DFT results

InPt$_{5}$As in P4/mmm | HSE06 + spin-orbit coupling | Seebeck coefficient S$_{a}$ of the undoped material at 300 K: -3 μV/K | Seebeck coefficient S$_{a}$ of the undoped material at 600 K: -4 μV/K | Seebeck coefficient S$_{a}$ of the undoped material at 900 K: -5 μV/K | intrinsic Seebeck coefficient along the c axis at 300 K: -1 μV/K | intrinsic Seebeck coefficient along the c axis at 600 K: -3 μV/K | intrinsic Seebeck coefficient along the c axis at 900 K: -7 μV/K
PdK$_{2}$P$_{2}$ in Cmcm | HSE06 + spin-orbit coupling | Seebeck coefficient S$_{a}$ of the undoped material at 900 K: -470 μV/K | thermopower S (undoped, b direction, 900 K): -70 μV/K | intrinsic Seebeck coefficient along the c axis at 900 K: 978 μV/K